DFT results

Fm-3m NaCl(110) on Pna21 ZnGeN2(010) by r2SCAN+rVV10 => W_sep 0.544 J/m^2, shortest interatomic distance across the interface 2.30 angstrom, dipole-induced potential shift at the interface -1.57 eV